First-principles data

Task: estimate the r²SCAN+rVV10 result for the 121Sb nuclear gamma resonance (NGR) spectrum of TiNd3Sb5 in P6_3/mcm, no. 193.
Answer: mean isomer shift δ with respect to InSb 0.28 mm/s

Q: What does r2SCAN meta-GGA give for the 121Sb nuclear gamma resonance (NGR) spectrum of CoMnSb in Fm-3m, no. 225?
A: The mean isomer shift δ with respect to InSb is 1.83 mm/s.

Task: estimate the r2SCAN meta-GGA result for the 121Sb nuclear gamma resonance (NGR) spectrum of Pd2Ni2Ti3Sb4 in Pm, no. 6.
Answer: mean isomer shift δ with respect to InSb 1.79 mm/s

Q: What does r²SCAN+rVV10 give for the 121Sb nuclear gamma resonance (NGR) spectrum of BiSb2 in C2/m, no. 12?
A: The mean isomer shift δ with respect to InSb is -2.44 mm/s.

Q: What does r2SCAN meta-GGA give for the 121Sb nuclear gamma resonance (NGR) spectrum of Sc6Sb3TeSe2 in C2/m, no. 12?
A: The mean isomer shift δ with respect to InSb is 1.50 mm/s.

Task: estimate the r2SCAN meta-GGA result for the 121Sb nuclear gamma resonance (NGR) spectrum of Pd3NiLa2Sb4 in P-4m2, no. 115.
Answer: mean isomer shift δ with respect to InSb 0.72 mm/s

Task: estimate the r2SCAN meta-GGA result for the 121Sb nuclear gamma resonance (NGR) spectrum of V6FeSb3O24 in R3, no. 146.
Answer: mean isomer shift δ with respect to InSb 9.12 mm/s

Q: What does r²SCAN+rVV10 give for the 121Sb nuclear gamma resonance (NGR) spectrum of InCa11Sb9 in Iba2, no. 45?
A: The mean isomer shift δ with respect to InSb is 0.90 mm/s.

Q: What does r2SCAN meta-GGA give for the 121Sb nuclear gamma resonance (NGR) spectrum of RhCoSb2 in Pmma, no. 51?
A: The mean isomer shift δ with respect to InSb is 1.03 mm/s.

Task: estimate the r²SCAN+rVV10 result for the 121Sb nuclear gamma resonance (NGR) spectrum of Ba4KSb3O in I4/mcm, no. 140.
Answer: mean isomer shift δ with respect to InSb 0.82 mm/s

Task: estimate the r2SCAN meta-GGA result for the 121Sb nuclear gamma resonance (NGR) spectrum of SrSb2B4O12 in C2/c, no. 15.
Answer: mean isomer shift δ with respect to InSb 8.85 mm/s